Simulation summary

When triclinic C₉H₈N₂S₅ (No. 2) is calculated with DFT-HSE06, the theoretical band gap is 2.82 eV.
We ran DFT-HSE06 on C3H4Cl2N4O4 (Cc) and found that its theoretical band gap is 3.18 eV.
When pyrite-type SnN₂ is calculated with DFT-HSE06, the theoretical band gap is 2.33 eV.
We ran DFT-PBEsol on cubic V₆AlSn intermetallic (No. 200) and found that its theoretical band gap is 0.00 eV.
When monoclinic SnGaNO₄ (No. 7) is calculated with r²SCAN+rVV10, the theoretical band gap is 2.02 eV.
When monoclinic ordered Cs₀.₅K₁.₅TlCl₃ (No. 12) is calculated with DFT-HSE06, the theoretical band gap is 5.06 eV.
When orthorhombic ordered Ga₀.₅Al₀.₅P₀.₅As₀.₅ (No. 25) is calculated with WC, the theoretical band gap is 1.11 eV.
We ran DFT-HSE06 on SmCuTeS (Pbca) (remark: 4f levels left out) and found that its theoretical band gap is 0.70 eV.
When tetragonal hafnium aluminum silicide (HfAl₂Si) (No. 119) is calculated with DFT-HSE06, the theoretical band gap is 0.00 eV.
We ran DFT-HSE06 on monoclinic strontium iron fluoride (Sr₅Fe₃F₁₉) (No. 9) and found that its theoretical band gap is 4.88 eV.
We ran DFT-r2SCAN on trigonal potassium sodium plutonium fluoride (KNaPuF₆) (No. 163) and found that its theoretical band gap is 1.49 eV.
We ran DFT (LDA) on orthorhombic Cd₃STe₂ (No. 44) ((001) plane strained biaxially by -3%) and found that its theoretical band gap is 0.37 eV.
We ran DFT-HSE06 on orthorhombic sodium calcium indium fluoride (NaCa₂InF₈) (No. 47) and found that its theoretical band gap is 6.17 eV.
We ran DFT-HSE06 on triclinic Hf₁₅Ca₁₆TeO₄₈ (No. 1) and found that its theoretical band gap is 5.27 eV.
When Zr2VS4Te2 (Cm) (+4.5% shear strain between [010] and [001]) is calculated with HSE06+D3(BJ), the theoretical band gap is 0.00 eV.
When trigonal potassium sodium titanium fluoride (KNaTiF₆) (No. 149) ((101̄0) plane strained biaxially by +1%) is calculated with MS1, the theoretical band gap is 5.72 eV.
When tetragonal Rh₃Ir intermetallic (No. 139) is calculated with rSCAN, the theoretical band gap is 0.00 eV.
When C15 uranium dialuminide (uniaxial [001] strain of +1%) is calculated with PBEsol+SOC, the theoretical band gap is 0.00 eV. When unstrained UAl2 (Fd-3m) is measured, the band gap is 0 eV (a metal, no gap).
We ran DFT-HSE06 on tetragonal neodymium lutetium gallium oxide (Nd₂LuGa₅O₁₂) (No. 122) (remark: 4f levels left out) and found that its theoretical band gap is 5.03 eV.
When tetragonal tantalum diarsenide (No. 129) is calculated with DFT-HSE06, the theoretical band gap is 0.00 eV.
We ran DFT-HSE06 on tetragonal Co₂NiPt intermetallic (No. 119) and found that its theoretical band gap is 0.00 eV.
When orthorhombic ReNBr₂ (No. 44) is calculated with DFT-HSE06, the theoretical band gap is 1.89 eV.
We ran r²SCAN+D3(BJ)-ATM on rhombohedral AlTlPAs (No. 160) and found that its theoretical band gap is 0.42 eV.
When triclinic Sn₄In₇Zn₄MoSb₁₅Br (No. 1) is calculated with DFT-HSE06, the theoretical band gap is 0.29 eV.